| compound | symmetry | method | result |
|---|---|---|---|
| Rb<sub>3</sub>Ce<sub>2</sub>HfSe<sub>6</sub> | No. 12 | r²SCAN+rVV10 | Rb 4p orbital occupancy per atom 6.0; occupied Rb 4p band center relative to the Fermi level -12.84 eV; Ce 5d orbital occupancy per atom 1.8; Ce 4f orbital occupancy per atom 1.3; occupied Ce 4f band center relative to the Fermi level -0.92 eV; Hf 5d orbital occupancy per atom 2.6 |
| Li<sub>4</sub>Cr<sub>3</sub>Sn<sub>5</sub>O<sub>16</sub> | No. 8 | r²SCAN+U | Cr 3d orbital occupancy per atom 4.1; occupied Cr 3d band center relative to the Fermi level -4.59 eV; Sn 5s orbital occupancy per atom 0.7; occupied Sn 5s band center relative to the Fermi level -9.62 eV; Sn 5p orbital occupancy per atom 0.9; occupied Sn 5p band center relative to the Fermi level -7.45 eV |
| Ca<sub>2</sub>Cu<sub>3</sub>O<sub>4</sub>Br<sub>2</sub> | No. 139 | r²SCAN+U | Cu 3d orbital occupancy per atom 9.2; band center ε_3d − E<sub>VBM</sub> of occupied Cu states -3.95 eV; O 2p orbital occupancy per atom 5.3; band center ε_2p − E<sub>VBM</sub> of occupied O states -3.26 eV; Br 4p orbital occupancy per atom 5.7; band center ε_4p − E<sub>VBM</sub> of occupied Br states -2.71 eV |
| Ti2MnFeIr2Al2 | P-4m2 | DFT (r2SCAN) | Ti 3d orbital occupancy per atom 2.9; occupied Ti 3d band center relative to the Fermi level -2.50 eV; Mn 3d orbital occupancy per atom 5.7; occupied Mn 3d band center relative to the Fermi level -2.99 eV; Fe 3d orbital occupancy per atom 7.0; occupied Fe 3d band center relative to the Fermi level -1.62 eV |
| YbRhIn | Pnma | DFT (r2SCAN) | In 5s orbital occupancy per atom 1.0; occupied In 5s band center relative to the Fermi level -6.10 eV; In 5p orbital occupancy per atom 1.9; occupied In 5p band center relative to the Fermi level -2.81 eV |
| Sc3IrCu2 | P-3m1 | DFT (r2SCAN) | Sc 3d orbital occupancy per atom 1.9; occupied Sc 3d band center relative to the Fermi level -2.29 eV; Ir 5d orbital occupancy per atom 8.1; occupied Ir 5d band center relative to the Fermi level -2.98 eV; Cu 3d orbital occupancy per atom 9.7; occupied Cu 3d band center relative to the Fermi level -3.34 eV |
| Mo<sub>9</sub>NiSi<sub>6</sub> | No. 121 | DFT (r2SCAN) | Mo 4d orbital occupancy per atom 5.4; occupied Mo 4d band center relative to the Fermi level -3.01 eV; Ni 3d orbital occupancy per atom 8.8; occupied Ni 3d band center relative to the Fermi level -2.53 eV; Si 3p orbital occupancy per atom 2.7; occupied Si 3p band center relative to the Fermi level -4.47 eV |
| Nb<sub>2</sub>Ir<sub>2</sub>Au | No. 127 | DFT (r2SCAN) | Nb 4d orbital occupancy per atom 4.2; occupied Nb 4d band center relative to the Fermi level -3.09 eV; Ir 5d orbital occupancy per atom 7.9; occupied Ir 5d band center relative to the Fermi level -3.57 eV; Au 5d orbital occupancy per atom 9.6; occupied Au 5d band center relative to the Fermi level -4.55 eV |
| C<sub>22</sub>H<sub>12</sub>Cl<sub>2</sub> | No. 14 | r²SCAN+rVV10 | C 2p orbital occupancy per atom 3.0; H 1s orbital occupancy per atom 0.7; band center ε_1s − E<sub>VBM</sub> of occupied H states -6.87 eV; Cl 3p orbital occupancy per atom 5.1; band center ε_3p − E<sub>VBM</sub> of occupied Cl states -4.64 eV |
| BaCoAl<sub>6</sub> | No. 123 | DFT (r2SCAN) | Ba 5p orbital occupancy per atom 5.9; occupied Ba 5p band center relative to the Fermi level -13.11 eV; Co 3d orbital occupancy per atom 8.1; occupied Co 3d band center relative to the Fermi level -1.21 eV; Al 3p orbital occupancy per atom 2.3; occupied Al 3p band center relative to the Fermi level -2.88 eV |
| TiNb<sub>3</sub>Ru<sub>4</sub> | No. 123 | DFT (r2SCAN) | Ti 3d orbital occupancy per atom 2.7; occupied Ti 3d band center relative to the Fermi level -3.04 eV; Nb 4d orbital occupancy per atom 4.0; occupied Nb 4d band center relative to the Fermi level -3.21 eV; Ru 4d orbital occupancy per atom 7.3; occupied Ru 4d band center relative to the Fermi level -3.29 eV |
| Y6C2O2N | C2/m | DFT (r2SCAN) | Y 4d orbital occupancy per atom 1.7; occupied Y 4d band center relative to the Fermi level -2.83 eV; C 2p orbital occupancy per atom 3.4; occupied C 2p band center relative to the Fermi level -2.04 eV; O 2p orbital occupancy per atom 4.9; occupied O 2p band center relative to the Fermi level -5.44 eV |